Simulation summary

[DFT (PBE)] YNiC2 (space group Amm2): volume of the conventional unit cell = 98.12 Å³, number of formula units Z = 2, volume per atom = 12.27 Å³